| Crystal | Symmetry | Theory | Result |
|---|---|---|---|
| AuGaS₂ | R3̄m | r²SCAN+rVV10 | cell volume V (hexagonal axes, 12 atoms) 238.2 Å³ |
| Zr3Tl2C2 | R-3m | r2SCAN | unit cell volume (hexagonal axes, Z = 3) 383.9 Å³ |
| Zr₂IrAu | Pmc2₁ | r2SCAN | conventional cell volume 155.5 Å³; number of atoms in the cell 8; volume per atom 19.43 Å³ |
| Ba₄Zr₃O₉(TeO₃) | R3m | r²SCANh | volume of the conventional unit cell (hexagonal axes, Z = 3) 910.2 Å³; volume per atom 15.17 Å³ |
| Ti₆Nb₂CN | Fm3̄m | r2SCAN | cell volume (Z = 4) 590.0 Å³ |
| Ba4C2N4Br2ICl | P1 | r2SCAN | unit cell volume 380.3 Å³; number of atoms in the cell 14; volume per atom 27.17 Å³ |
| Ga₃BNSb₃ | Amm2 | vdW-DF2 | cell volume V (Z = 2) 384.6 Å³ |
| MgAl2TeSe3 | P1 | r²SCAN+rVV10 | volume of the unit cell (7 atoms) 188.3 Å³ |
| MgTi₄InN₂ | P6̄m2 | r2SCAN | conventional cell volume 116.0 Å³; number of atoms in the cell 8 |
| TaMo₄N₃ | P6̄m2 | r2SCAN | unit cell volume (Z = 1) 93.76 Å³ |
| wurtzite-derived Zn₂PN₃ | - | r2SCAN | unit cell volume 250.6 Å³; number of atoms in the cell 24 |
| AlB5P6 | Cm | PBE | cell volume V (24 atoms) 314.8 Å³ |
| Na2Ni2TiO5 | Pm | r²SCAN+U | cell volume V (Z = 2) 206.4 Å³ |
| Cs3CoSe3 | P-1 | r²SCAN+rVV10 | volume of the unit cell (14 atoms) 501.9 Å³ |
| RbCuS₂ | Cmcm | r2SCAN | cell volume V 512.2 Å³; number of atoms in the cell 16 |
| zinc-blende thallium antimonide | - | r²SCAN+rVV10 | unit cell volume 294.1 Å³; number of atoms in the cell 8; volume per atom 36.76 Å³ |
| Mo₂SeTe₃ | Imm2 | LDA | unit cell volume 560.9 Å³; number of formula units Z 4 |
| yttrium orthovanadate | I4₁/amd | r²SCAN+rVV10 | conventional cell volume (Z = 4) 316.6 Å³; volume per atom 13.19 Å³ |
| Na₃TeF | P6₃/mmc | r2SCAN | cell volume V 410.2 Å³; number of atoms in the cell 20 |
| ScZnAlC₂ | P4̄m2 | PET-OMat-S (machine-learned potential) | volume of the unit cell (5 atoms) 67.85 Å³ |
| NaCdSbS₃ | C2/c | r2SCAN | unit cell volume 1132 Å³; number of atoms in the cell 48; volume per atom 23.58 Å³ |
| Pd₂Ge₂S₄TeSe | Cm | r²SCAN+rVV10 | cell volume V 467.7 Å³; number of formula units Z 2; volume per atom 23.38 Å³ |
| B₂PSb | I4̄2d | HSE06 | cell volume V (Z = 4) 229.1 Å³ |
| cubic perovskite cesium cadmium fluoride | - | r2SCAN | unit-cell volume (Z = 1) 89.65 Å³ |
| K₂NaZnF₆ | Fm3̄m | r²SCAN+SOC | unit cell volume (Z = 4) 562.0 Å³ |
| samarium pyrogermanate | C2/m | r2SCAN | unit cell volume 325.8 Å³; number of atoms in the cell 22; volume per atom 14.81 Å³ |
| C₂₆H₁₂Se₈ | P1̄ | rVV10 | cell volume 1253 Å³; number of formula units Z 2 |
| SrAgI₂Br | C2 | HSE06 | cell volume 742.6 Å³; number of atoms in the cell 20 |
| NbMoGe₂ | Imm2 | PET-OMat-S (machine-learned potential) | cell volume V 137.4 Å³; number of formula units Z 2 |
| PdNi₃Si₈ | P4/mmm | MACE-MPA-0 (machine-learned potential) | volume of the unit cell 170.4 Å³; number of formula units Z 1 |
| MoAl₅B₃C | P3m1 | r2SCAN | unit cell volume 128.1 Å³; number of atoms in the cell 10; volume per atom 12.81 Å³ |
| TiPd2NiSi4 | Pm | PBEsol | conventional cell volume (16 atoms) 225.8 Å³; volume per atom 14.11 Å³ |